{"compound": "Fe7LaO12", "space_group": "Im-3", "method": "DFT (PBEsol)", "cell volume (40 atoms) [Å³]": 366.8}
{"compound": "BrO4Sb2Sm", "space_group": "P4/mmm", "method": "MACE-MPA-0 (machine-learned potential)", "cell volume V [Å³]": 134.1, "number of formula units Z": 1, "volume per atom [Å³]": 16.77}
{"compound": "LaCuTe", "space_group": "P4/nmm", "method": "HISS", "unit-cell volume [Å³]": 170.2, "number of atoms in the cell": 6, "volume per atom [Å³]": 28.36}
{"compound": "tetragonal F2HK", "method": "AM05", "cell volume V (16 atoms) [Å³]": 224.5}
{"compound": "Li2CdSe2", "space_group": "P-4m2", "method": "r2SCAN+rVV10", "volume of the conventional unit cell [Å³]": 109.5, "number of formula units Z": 1}
{"compound": "ordered TaAs0.75P0.25", "space_group": "C2", "method": "PET-OMat-S (machine-learned potential)", "unit cell volume [Å³]": 275.0, "number of atoms in the cell": 16}
{"compound": "BiO2Y2", "space_group": "I4/mmm", "method": "optB88-vdW", "unit cell volume [Å³]": 201.8, "number of atoms in the cell": 10}
{"compound": "Si5GeC4", "space_group": "Imm2", "method": "DFT (r2SCAN)", "cell volume [Å³]": 238.4, "number of atoms in the cell": 20}
{"compound": "TaWMo2P4", "space_group": "Fmm2", "method": "vdW-DF2", "unit cell volume [Å³]": 513.8, "number of formula units Z": 4, "volume per atom [Å³]": 16.06}
{"compound": "SnGeI4", "space_group": "P2/m", "method": "DFT (r2SCAN)", "cell volume [Å³]": 242.9, "number of formula units Z": 1}
{"compound": "ZrTa7", "space_group": "P4/mmm", "method": "DFT (r2SCAN)", "volume of the conventional unit cell [Å³]": 148.5, "number of atoms in the cell": 8}
{"compound": "B2 AlRh", "space_group": "Pm-3m", "method": "DFT (PBEsol)", "unit cell volume (2 atoms) [Å³]": 26.27, "volume per atom [Å³]": 13.14}
{"compound": "perovskite KO3Ta", "method": "hybrid DFT (HSE06)", "cell volume (Z = 1) [Å³]": 63.34}
{"compound": "fluorapatite (Ca5FO12P3)", "method": "DFT (r2SCAN)", "unit cell volume (Z = 2) [Å³]": 521.6}
{"compound": "GaPt8", "space_group": "I4/mmm", "method": "GFN1-xTB (tight binding)", "unit-cell volume (Z = 2) [Å³]": 300.1}
{"compound": "Al2O7Sb2Sr", "space_group": "R-3", "method": "r2SCAN+rVV10", "volume of the unit cell (hexagonal axes) [Å³]": 569.5, "number of atoms in the cell": 36, "volume per atom [Å³]": 15.82}
{"compound": "AsLaTa", "space_group": "P4/nmm", "method": "MS-PBEl", "conventional cell volume [Å³]": 135.8, "number of atoms in the cell": 6}
{"compound": "PPaS", "space_group": "I4/mmm", "method": "r2SCAN+rVV10", "unit cell volume [Å³]": 230.4, "number of atoms in the cell": 12, "volume per atom [Å³]": 19.20}
{"compound": "CN4Si2", "space_group": "Aea2", "method": "hybrid DFT (HSE06)", "unit-cell volume [Å³]": 370.4, "number of formula units Z": 4}
{"compound": "CuFe3Ni2", "space_group": "C2", "method": "DFT (r2SCAN)", "conventional cell volume (Z = 2) [Å³]": 136.8}
{"compound": "Sr3CaS3O", "space_group": "P4/mmm", "method": "MACE-MPA-0 (machine-learned potential)", "unit-cell volume [Å³]": 197.4, "number of atoms in the cell": 8}
{"compound": "Ge2O6Pb", "space_group": "P-31m", "method": "DFT (r2SCAN)", "volume of the unit cell [Å³]": 97.11, "number of formula units Z": 1}
{"compound": "BaGe2N5Nb", "space_group": "P212121", "method": "DFT (r2SCAN)", "unit cell volume (Z = 4) [Å³]": 559.4}
{"compound": "CoTi", "space_group": "Pm-3m", "method": "DFT (PBEsol)", "cell volume V (Z = 1) [Å³]": 25.30}
{"compound": "Ag2HgSiS4", "space_group": "I-42m", "method": "MS1", "unit-cell volume [Å³]": 361.5, "number of atoms in the cell": 16}
{"compound": "Fe2H4O9Sr3", "space_group": "P1", "method": "r2SCAN+rVV10", "conventional cell volume (18 atoms) [Å³]": 178.0, "volume per atom [Å³]": 9.890}
{"compound": "AlGeLa2", "space_group": "C2", "method": "DFT (r2SCAN)", "cell volume V (Z = 2) [Å³]": 224.7}
{"compound": "Ge2Ir2Y", "space_group": "P4/nmm", "method": "SOGGA11", "unit cell volume [Å³]": 181.9, "number of formula units Z": 2, "volume per atom [Å³]": 18.19}
{"compound": "Pd3TiV5", "space_group": "Fmm2", "method": "DFT (PBEsol)", "cell volume [Å³]": 503.0, "number of atoms in the cell": 36, "volume per atom [Å³]": 13.97}
{"compound": "Mo2Si4TiW", "space_group": "Pmm2", "method": "DFT (r2SCAN)", "volume of the conventional unit cell [Å³]": 118.2, "number of formula units Z": 1}
{"compound": "S3Sb4Sc8", "space_group": "C2/m", "method": "DFT (r2SCAN)", "cell volume V [Å³]": 689.1, "number of atoms in the cell": 30, "volume per atom [Å³]": 22.97}
{"compound": "CuAu2TaSe4", "space_group": "P-42m", "method": "r2SCAN+D4", "unit-cell volume (Z = 1) [Å³]": 204.6}